{"compound": "tetragonal LaPd12", "space_group": "I4/mmm", "method": "r2SCAN", "formation energy relative to the convex hull [meV/atom]": 27, "cohesive energy per atom [eV atom⁻¹]": 4.33, "electronic DOS g(EF) [per eV per atom]": 1.31, "bare linear specific-heat coefficient γb [mJ/(mol K²)]": 40.0, "calculated density [g/cm^3]": 10.91}
{"compound": "La3Mn2Si2N3", "space_group": "I4/mmm", "method": "r2SCAN", "formation energy relative to the convex hull [meV/atom]": 18, "cohesive energy per atom [eV atom⁻¹]": 5.33, "electronic DOS g(EF) [per eV per atom]": 0.18, "bare linear specific-heat coefficient γb [mJ/(mol K²)]": 4.1, "calculated density [g/cm^3]": 6.22}
{"compound": "CaRuGa4", "space_group": "Pmma", "method": "r2SCAN", "formation energy relative to the convex hull [meV/atom]": 82, "cohesive energy per atom [eV atom⁻¹]": 3.73, "electronic DOS g(EF) [per eV per atom]": 0.47, "bare linear specific-heat coefficient γb [mJ/(mol K²)]": 6.60, "calculated density [g/cm^3]": 6.35}
{"compound": "Sr4Ca3Pd2", "space_group": "C2/m", "method": "r2SCAN", "formation energy relative to the convex hull [meV/atom]": 41, "cohesive energy per atom [eV atom⁻¹]": 2.72, "electronic DOS g(EF) [per eV per atom]": 0.54, "bare linear specific-heat coefficient γb [mJ/(mol K²)]": 11.52, "calculated density [g/cm^3]": 3.29}
{"compound": "ScCoGa2", "space_group": "Cmcm", "method": "r2SCAN", "formation energy relative to the convex hull [meV/atom]": 25, "cohesive energy per atom [eV atom⁻¹]": 4.11, "electronic DOS g(EF) [per eV per atom]": 0.72, "bare linear specific-heat coefficient γb [mJ/(mol K²)]": 6.76, "calculated density [g/cm^3]": 6.62}
{"compound": "Sc6Ir5In", "space_group": "Immm", "method": "r2SCAN", "formation energy relative to the convex hull [meV/atom]": 49, "cohesive energy per atom [eV atom⁻¹]": 6.17, "electronic DOS g(EF) [per eV per atom]": 0.20, "bare linear specific-heat coefficient γb [mJ/(mol K²)]": 5.8, "calculated density [g/cm^3]": 10.73, "formation enthalpy with spin-orbit coupling [eV atom⁻¹]": -0.970}
{"compound": "orthorhombic C3Ti3V", "space_group": "Cmcm", "method": "r2SCAN", "formation energy relative to the convex hull [meV/atom]": 78, "cohesive energy per atom [eV atom⁻¹]": 6.76, "electronic DOS g(EF) [per eV per atom]": 0.27, "bare linear specific-heat coefficient γb [mJ/(mol K²)]": 4.55, "calculated density [g/cm^3]": 4.90}
{"compound": "tetragonal H4Li4PdPt", "space_group": "P4/mmm", "method": "r2SCAN", "formation energy relative to the convex hull [meV/atom]": 1, "cohesive energy per atom [eV atom⁻¹]": 3.05, "electronic DOS g(EF) [per eV per atom]": 0.08, "bare linear specific-heat coefficient γb [mJ/(mol K²)]": 2.0, "calculated density [g/cm^3]": 5.64, "formation enthalpy with spin-orbit coupling [eV atom⁻¹]": -0.497}
{"compound": "BaIr2Si2", "space_group": "P21/c", "method": "r2SCAN", "formation energy relative to the convex hull [meV/atom]": 0.0, "cohesive energy per atom [eV atom⁻¹]": 6.08, "electronic DOS g(EF) [per eV per atom]": 0.31, "bare linear specific-heat coefficient γb [mJ/(mol K²)]": 3.65, "calculated density [g/cm^3]": 9.33, "formation enthalpy with spin-orbit coupling [eV atom⁻¹]": -0.939}
{"compound": "orthorhombic CrCs2Se3", "space_group": "Cmcm", "method": "r²SCAN+rVV10", "formation energy relative to the convex hull [meV/atom]": 44, "cohesive energy per atom [eV atom⁻¹]": 3.32, "electronic DOS g(EF) [per eV per atom]": 0.41, "bare linear specific-heat coefficient γb [mJ/(mol K²)]": 5.88, "calculated density [g/cm^3]": 4.64}
{"compound": "tetragonal CuPtW", "space_group": "P4/nmm", "method": "r2SCAN", "formation energy relative to the convex hull [meV/atom]": 34, "cohesive energy per atom [eV atom⁻¹]": 6.00, "electronic DOS g(EF) [per eV per atom]": 0.41, "bare linear specific-heat coefficient γb [mJ/(mol K²)]": 2.91, "calculated density [g/cm^3]": 17.26, "formation enthalpy with spin-orbit coupling [eV atom⁻¹]": -0.140}
{"compound": "orthorhombic Pt5Sb", "space_group": "Cmmm", "method": "r2SCAN", "formation energy relative to the convex hull [meV/atom]": 74, "cohesive energy per atom [eV atom⁻¹]": 5.26, "electronic DOS g(EF) [per eV per atom]": 0.79, "bare linear specific-heat coefficient γb [mJ/(mol K²)]": 11.16, "calculated density [g/cm^3]": 18.83, "formation enthalpy with spin-orbit coupling [eV atom⁻¹]": -0.071}
{"compound": "tetragonal Cl10Cs3ORu2", "space_group": "I4/mmm", "method": "r²SCAN+rVV10", "formation energy relative to the convex hull [meV/atom]": 17, "cohesive energy per atom [eV atom⁻¹]": 3.46, "electronic DOS g(EF) [per eV per atom]": 0.48, "bare linear specific-heat coefficient γb [mJ/(mol K²)]": 18.2, "calculated density [g/cm^3]": 3.48}
{"compound": "tetragonal CuPt2Rh", "space_group": "I4/mmm", "method": "r2SCAN", "formation energy relative to the convex hull [meV/atom]": 29, "cohesive energy per atom [eV atom⁻¹]": 5.26, "electronic DOS g(EF) [per eV per atom]": 1.01, "bare linear specific-heat coefficient γb [mJ/(mol K²)]": 9.56, "calculated density [g/cm^3]": 16.46, "formation enthalpy with spin-orbit coupling [eV atom⁻¹]": -0.089}
{"compound": "Mn3PdPt12", "space_group": "P4/mmm", "method": "r2SCAN", "formation energy relative to the convex hull [meV/atom]": 0.0, "cohesive energy per atom [eV atom⁻¹]": 5.52, "electronic DOS g(EF) [per eV per atom]": 0.75, "bare linear specific-heat coefficient γb [mJ/(mol K²)]": 28.3, "calculated density [g/cm^3]": 18.06, "formation enthalpy with spin-orbit coupling [eV atom⁻¹]": -0.382}
{"compound": "trigonal MoRh2Zr3", "space_group": "P-3m1", "method": "r2SCAN", "formation energy relative to the convex hull [meV/atom]": 13, "cohesive energy per atom [eV atom⁻¹]": 6.20, "electronic DOS g(EF) [per eV per atom]": 0.56, "bare linear specific-heat coefficient γb [mJ/(mol K²)]": 7.92, "calculated density [g/cm^3]": 8.95}
{"compound": "tetragonal AgHfTa", "space_group": "P4/nmm", "method": "r2SCAN", "formation energy relative to the convex hull [meV/atom]": 29, "cohesive energy per atom [eV atom⁻¹]": 5.78, "electronic DOS g(EF) [per eV per atom]": 0.79, "bare linear specific-heat coefficient γb [mJ/(mol K²)]": 5.55, "calculated density [g/cm^3]": 13.74, "formation enthalpy with spin-orbit coupling [eV atom⁻¹]": -0.047}
{"compound": "Ni3P", "space_group": "Cmcm", "method": "r2SCAN", "formation energy relative to the convex hull [meV/atom]": 7, "cohesive energy per atom [eV atom⁻¹]": 4.77, "electronic DOS g(EF) [per eV per atom]": 0.39, "bare linear specific-heat coefficient γb [mJ/(mol K²)]": 3.68, "calculated density [g/cm^3]": 8.01, "experiment": "Ni3P (I-4): Sommerfeld coefficient = 5.76 mJ/(mol K²) (single crystal), density = 7.66 g/cm³ (X-ray)"}
{"compound": "YPd2Ge2", "space_group": "I4/mmm", "method": "r2SCAN", "formation energy relative to the convex hull [meV/atom]": 0.0, "cohesive energy per atom [eV atom⁻¹]": 4.85, "electronic DOS g(EF) [per eV per atom]": 0.47, "bare linear specific-heat coefficient γb [mJ/(mol K²)]": 5.50, "calculated density [g/cm^3]": 8.16}
{"compound": "trigonal AgMg6Zn2", "space_group": "P-3m1", "method": "r2SCAN", "formation energy relative to the convex hull [meV/atom]": 66, "cohesive energy per atom [eV atom⁻¹]": 1.84, "electronic DOS g(EF) [per eV per atom]": 0.28, "bare linear specific-heat coefficient γb [mJ/(mol K²)]": 6.03, "calculated density [g/cm^3]": 3.72}
{"compound": "orthorhombic Co2La5Mg", "space_group": "Immm", "method": "r2SCAN", "formation energy relative to the convex hull [meV/atom]": 115, "cohesive energy per atom [eV atom⁻¹]": 3.81, "electronic DOS g(EF) [per eV per atom]": 0.90, "bare linear specific-heat coefficient γb [mJ/(mol K²)]": 16.88, "calculated density [g/cm^3]": 5.97}
{"compound": "tetragonal Co2MoRu", "space_group": "P4/mmm", "method": "r2SCAN", "formation energy relative to the convex hull [meV/atom]": 136, "cohesive energy per atom [eV atom⁻¹]": 5.23, "electronic DOS g(EF) [per eV per atom]": 0.60, "bare linear specific-heat coefficient γb [mJ/(mol K²)]": 5.60, "calculated density [g/cm^3]": 10.45}
{"compound": "monoclinic Mg6Sr2Zn", "space_group": "C2/m", "method": "r2SCAN", "formation energy relative to the convex hull [meV/atom]": 75, "cohesive energy per atom [eV atom⁻¹]": 1.74, "electronic DOS g(EF) [per eV per atom]": 0.51, "bare linear specific-heat coefficient γb [mJ/(mol K²)]": 10.89, "calculated density [g/cm^3]": 2.58}
{"compound": "tetragonal As2Ni2Yb", "space_group": "I4/mmm", "method": "r2SCAN", "formation energy relative to the convex hull [meV/atom]": 0.0, "cohesive energy per atom [eV atom⁻¹]": 4.19, "electronic DOS g(EF) [per eV per atom]": 0.56, "bare linear specific-heat coefficient γb [mJ/(mol K²)]": 6.65, "calculated density [g/cm^3]": 9.20, "formation enthalpy with spin-orbit coupling [eV atom⁻¹]": -0.783}